Task: estimate the r²SCAN+rVV10 result for C18H14CuN8O8S2 in P-1.
Answer: electron band mass 26.00 mₑ

Task: estimate the r²SCAN result for VMnH4 in I41/amd.
Answer: atomic volume 6.8 A^3/atom

Q: What does HSE give for a substitutional silver impurity at the copper site in CuHfP2 in P4/nmm (1/8 substitution)?
A: The substitutional energy is 0.99 eV.

Q: What does HSE06 + SOC give for electrons in W7MoSe16 in P-6m2?
A: The maximum power factor divided by relaxation time at 300 K is 16 ×10¹⁰ W/(m K² s), the maximum power factor divided by relaxation time at 600 K is 46 ×10¹⁰ W/(m K² s) and the maximum power factor divided by relaxation time at 900 K is 76 ×10¹⁰ W/(m K² s).

Q: What does r²SCAN give for Ba2MgCdZn2Se6 in C2/m ((010) biaxial strain, ε = -1.6%)?
A: The lowest optical phonon frequency at Γ (imaginary shown as negative) is 42.84 cm^-1, the mean electronic dielectric constant ε_∞ is 6.128 and the direction-averaged n(0) is 2.475.

Task: estimate the r²SCAN+U result for BaCo2GeO6 in Pbcm.
Answer: enthalpy of formation -1.89 eV per atom

Q: What does r²SCAN+U give for Li2CoSiO4 in Pna21?
A: The nearest-neighbour Si–O distance is 1.64 Å, the nearest-neighbour Li–O distance is 1.92 Å and the nearest-neighbour Co–O distance is 1.97 Å.

Task: estimate the B1WC result for In3Al2AsSb4 in R3m.
Answer: computed minimum vertical band gap 0.347 eV

Task: estimate the r²SCAN result for orthorhombic K2Cd2(SO4)3.
Answer: mean Bader basin volume V_Bader of K 19.6 Å3, mean Bader basin volume V_Bader of Cd 14.4 Å3, mean Bader basin volume V_Bader of S 3.5 Å3 and mean Bader basin volume V_Bader of O 15.7 Å3

Q: What does r²SCAN + SOC give for electrons in BaSi2O5 in C2/c?
A: The Seebeck coefficient S at T = 300 K and doping concentration 1e+18 cm⁻³ is -400 uV/K and the Seebeck coefficient S at T = 300 K and doping concentration 1e+19 cm⁻³ is -209 uV/K.

Task: estimate the r²SCAN result for Ba3Ca(CN2)N2 in Pnma.
Answer: mean Bader basin volume V_Bader of Ba 27.1 Å3, mean Bader basin volume V_Bader of Ca 14.6 Å3, mean Bader basin volume V_Bader of C 6.7 Å3 and mean Bader basin volume V_Bader of N 20.9 Å3

Q: What does GGA-PBEsol give for MgSbTe2Br in C2/m?
A: The lowest optical phonon frequency at Γ (imaginary shown as negative) is 35.71 cm^-1, the mean electronic dielectric constant ε_∞ is 10.59 and the direction-averaged n(0) is 3.255.

Task: estimate the r²SCAN shifted to the HSE06 gap result for LaBSe3 in Pna21.
Answer: refractive index in the long-wavelength limit 2.60, electronic dielectric constant 6.74, real part of the complex refractive index at 589 nm 2.81, static electronic birefringence 0.116, optical anisotropy Δn (589 nm) 0.138 and Abbe number 8.8

Q: What does GGA-PBEsol give for Sr2SnO2SeS in Cm ((100) biaxial strain, ε = +0.5%)?
A: The static relative permittivity is 18.6.

Q: What does r²SCAN give for BaTi(PO4)2 in P-3m1?
A: The elastic stiffness C11 is 187 GPa, the elastic stiffness C12 is 119 GPa, the elastic stiffness C13 is 33.0 GPa, the elastic stiffness C33 is 82.9 GPa, the elastic stiffness C44 is 42.0 GPa and the elastic stiffness C14 is -3.5 GPa.

Task: estimate the r²SCAN+rVV10 result for InGaSe3 in P61.
Answer: shear modulus μ 18 GPa and elastic modulus 46 GPa